DFT results

orthorhombic As2AuCaLaPt (Pmma, #51) was studied in r2SCAN, where its volume of the unit cell equals 271.0 Å³ and its number of formula units Z equals 2.